DFT results

Compound & Space group & Theory & Theoretical excess of the least direct gap over the band gap by DD-RSH-CAM [eV] \\
\hline
Al2(CN2)3 & R-3c & DD-RSH-CAM & 0.03 \\
AlSbO4 (aluminium antimonate) & Cmmm & DD-RSH-CAM with spin-orbit coupling & 0.00 \\